DFT results

Interstitial Cu in SrCuAs in P63/mmc (in the growth that favours it most) was studied in r²SCAN with HSE06 band edges, where its formation energy with Fermi level at valence band top (charge +2) equals 3.10 eV, its formation energy with Fermi level at valence band top (charge +1) equals 2.31 eV, its formation energy with Fermi level at valence band top (charge 0) equals 2.72 eV and its formation energy with Fermi level at valence band top (charge -1) equals 2.84 eV.
Within r²SCAN with HSE06 band edges, a magnesium vacancy defect in Ag₂MgGeO₄ in I4̄, no. 82 (host decomposition products as atomic reservoirs) is found to have a formation energy with Fermi level at valence band top (charge +2) of 2.77 eV, a formation energy with Fermi level at valence band top (charge -1) of 3.23 eV and a formation energy with Fermi level at valence band top (charge -2) of 4.92 eV.
Within r²SCAN with HSE06 band edges, C on O's site in InSiO3 in P-31m (in the growth that favours it most) is found to have a formation energy with Fermi level at valence band top (charge +2) of 1.70 eV, a formation energy with Fermi level at valence band top (charge +1) of 4.46 eV, a formation energy with Fermi level at valence band top (charge 0) of 5.62 eV and a formation energy with Fermi level at valence band top (charge -1) of 7.71 eV.
Interstitial O in AlAsO4 in P3121 (in the growth that favours it most) was studied in r²SCAN with HSE06 band edges, where its formation energy with Fermi level at valence band top (charge +2) equals 1.94 eV, its formation energy with Fermi level at valence band top (charge +1) equals 1.68 eV, its formation energy with Fermi level at valence band top (charge 0) equals 3.29 eV, its formation energy with Fermi level at valence band top (charge -1) equals 6.79 eV and its formation energy with Fermi level at valence band top (charge -2) equals 10.98 eV.
Within r²SCAN+rVV10 with HSE06 band edges, a zinc vacancy defect in ordered Cd₀.₇₅Zn₀.₂₅Te in P4̄3m, no. 215 (optimal growth conditions for forming the defect) (remark: further charges may be stable) is found to have a formation energy with Fermi level at valence band top (charge +2) of 1.83 eV and a formation energy with Fermi level at valence band top (charge -2) of 2.61 eV.
A substitutional fluorine impurity at the oxygen site in Li₂(OH)I in Pnma, no. 62 (optimal growth conditions for forming the defect) was studied in r²SCAN with HSE06 band edges, where its formation energy with Fermi level at valence band top (charge +1) equals 0.34 eV, its formation energy with Fermi level at valence band top (charge 0) equals 3.22 eV and its formation energy with Fermi level at valence band top (charge -1) equals 5.88 eV.
A hydrogen interstitial defect in Ti₃O₃N₂ in Cmcm, no. 63 (optimal growth conditions for forming the defect) was studied in r²SCAN with HSE06 band edges, where its formation energy with Fermi level at valence band top (charge +1) equals -1.16 eV, its formation energy with Fermi level at valence band top (charge 0) equals 1.56 eV and its formation energy with Fermi level at valence band top (charge -1) equals 4.51 eV.
Within r²SCAN+rVV10 with HSE06 band edges, O on S's site in 1T-HfS2 in P-3m1 (in the growth that favours it most) is found to have a formation energy with Fermi level at valence band top (charge 0) of 0.56 eV.
Within r²SCAN with HSE06 band edges, a substitutional fluorine impurity at the oxygen site in KH₃Se₂O₈ in P2₁/c, no. 14 (4e site (0.38, 0.22, 0.88), in equilibrium with the decomposition products of the host) is found to have a formation energy with Fermi level at valence band top (charge +1) of -1.70 eV, a formation energy with Fermi level at valence band top (charge 0) of 0.89 eV and a formation energy with Fermi level at valence band top (charge -1) of 3.69 eV.
An oxygen vacancy defect in RbZn(HSeO₃)₂Cl in P2/c, no. 13 (4g position, fractional coordinates 0.03, 0.22, 0.93, growth environment where the defect forms most readily) was studied in r²SCAN with HSE06 band edges (remark: further charges may be stable), where its formation energy with Fermi level at valence band top (charge +2) equals -2.27 eV, its formation energy with Fermi level at valence band top (charge +1) equals -0.59 eV and its formation energy with Fermi level at valence band top (charge 0) equals 1.57 eV.
A hydrogen interstitial defect in Cu₂CdGeSe₄ (copper cadmium germanium selenide) in Pmn2₁, no. 31 (optimal growth conditions for forming the defect) was studied in r²SCAN with HSE06 band edges, where its formation energy with Fermi level at valence band top (charge +1) equals 1.08 eV and its formation energy with Fermi level at valence band top (charge -1) equals 2.64 eV.
Within r²SCAN with HSE06 band edges, F on O's site in MgZn7O8 in P3m1 (site 1a at 0 0 0.38, in the growth that favours it most) is found to have a formation energy with Fermi level at valence band top (charge +1) of -1.68 eV and a formation energy with Fermi level at valence band top (charge 0) of 1.09 eV.
Within r²SCAN+rVV10 with HSE06 band edges, a substitutional magnesium impurity at the indium site in ZnInAsTe in R3m, no. 160 (optimal growth conditions for forming the defect) is found to have a formation energy with Fermi level at valence band top (charge 0) of 0.99 eV and a formation energy with Fermi level at valence band top (charge -1) of 1.03 eV.
Within r²SCAN+rVV10 with HSE06 band edges, a substitutional oxygen impurity at the arsenic site in Ba₃As₁₄ in P2₁/c, no. 14 (4e (0.39, 0.56, 0.82), under optimal growth conditions for forming this defect) is found to have a formation energy with Fermi level at valence band top (charge +1) of 0.87 eV, a formation energy with Fermi level at valence band top (charge 0) of 1.61 eV and a formation energy with Fermi level at valence band top (charge -1) of 2.46 eV.
Within r²SCAN+rVV10 with HSE06 band edges, a tellurium vacancy defect in Ag₂HgGeTe₂S₂ in C2, no. 5 (optimal growth conditions for forming the defect) is found to have a formation energy with Fermi level at valence band top (charge +2) of 0.80 eV and a formation energy with Fermi level at valence band top (charge 0) of 1.36 eV.
A tellurium-on-indium antisite defect in In₂TeO₆ (indium tellurate) in P321, no. 150 (Wyckoff position 3f (0.71, 0, 0.5), growth conditions most favorable for the defect) was studied in r²SCAN with HSE06 band edges (remark: further charges may be stable), where its formation energy with Fermi level at valence band top (charge +3) equals -5.59 eV, its formation energy with Fermi level at valence band top (charge +2) equals -3.56 eV and its formation energy with Fermi level at valence band top (charge +1) equals -1.79 eV.
Al on S's site in BaAl4S7 in Pmn21 (site 4b at 0.25 0.17 0.03, in the growth that favours it most) was studied in r²SCAN with HSE06 band edges (remark: further charges may be stable), where its formation energy with Fermi level at valence band top (charge +3) equals -2.34 eV, its formation energy with Fermi level at valence band top (charge +2) equals -0.69 eV, its formation energy with Fermi level at valence band top (charge +1) equals 0.72 eV, its formation energy with Fermi level at valence band top (charge 0) equals 3.17 eV, its formation energy with Fermi level at valence band top (charge -1) equals 5.67 eV and its formation energy with Fermi level at valence band top (charge -2) equals 9.15 eV.
A substitutional lithium impurity at the zinc site in Mg₂ZnN₂ in I4/mmm, no. 139 (host decomposition products as atomic reservoirs) was studied in r²SCAN with HSE06 band edges, where its formation energy with Fermi level at valence band top (charge +2) equals 1.27 eV and its formation energy with Fermi level at valence band top (charge -1) equals 2.28 eV.
A silver vacancy defect in AgZnInSe₃ in Cm, no. 8 (optimal growth conditions for forming the defect) was studied in r²SCAN+rVV10 with HSE06 band edges (remark: further charges may be stable), where its formation energy with Fermi level at valence band top (charge +1) equals 1.31 eV and its formation energy with Fermi level at valence band top (charge -1) equals 0.78 eV.
Within r²SCAN with HSE06 band edges, a hydrogen interstitial defect in CaTa₂O(P₄O₁₃)(P₂O₇) in C2/m, no. 12 (optimal growth conditions for forming the defect) (remark: further charges may be stable) is found to have a formation energy with Fermi level at valence band top (charge +1) of -2.79 eV, a formation energy with Fermi level at valence band top (charge 0) of 1.02 eV and a formation energy with Fermi level at valence band top (charge -1) of 6.14 eV.
Within r²SCAN with HSE06 band edges, a hydrogen interstitial defect in half-Heusler ScNiSb (optimal growth conditions for forming the defect) (remark: further charges may be stable) is found to have a formation energy with Fermi level at valence band top (charge +1) of 1.50 eV and a formation energy with Fermi level at valence band top (charge -1) of 2.16 eV.
A substitutional chlorine impurity at the oxygen site in ordered Ga₁.₇₅Al₀.₂₅O₃ in P1̄, no. 2 (2i site, fractional coordinates 0.2, 0.47, 0.7, growth regime where this defect forms most readily) was studied in r²SCAN with HSE06 band edges (remark: further charges may be stable), where its formation energy with Fermi level at valence band top (charge +1) equals -1.79 eV and its formation energy with Fermi level at valence band top (charge 0) equals 2.55 eV.
A substitutional lithium impurity at the calcium site in garnet-type Ca₃In₂Si₃O₁₂ (optimal growth conditions for forming the defect) was studied in r²SCAN with HSE06 band edges (remark: further charges may be stable), where its formation energy with Fermi level at valence band top (charge +1) equals 2.72 eV, its formation energy with Fermi level at valence band top (charge 0) equals 1.86 eV and its formation energy with Fermi level at valence band top (charge -1) equals 3.56 eV.
An yttrium vacancy defect in YBiSe₃ in P2₁/m, no. 11 (optimal growth conditions for forming the defect) was studied in r²SCAN+rVV10 with HSE06 band edges (remark: further charges may be stable), where its formation energy with Fermi level at valence band top (charge +1) equals 1.91 eV, its formation energy with Fermi level at valence band top (charge 0) equals 2.83 eV, its formation energy with Fermi level at valence band top (charge -1) equals 2.95 eV and its formation energy with Fermi level at valence band top (charge -3) equals 4.02 eV.